Li2BeMo2Si3N8 [P6_3/mmc]; r²SCAN+rVV10; D_calc 4.69 g/cm³; energy relative to the most stable decomposition products -5 meV/atom; energy of cohesion 5.69 eV atom⁻¹
MgLaIrGe2 [I-4m2], ε_[001] = +1.2%, uniaxial; HSEsol; atomic volume 19 Å³/atom